## AlNaS<sub>2</sub> in #33, wavelength: 2090
crystal optics for second-harmonic generation (r2SCAN's bands, shifted to HSE06's gap) results
birefringence at 2090 nm: 0.008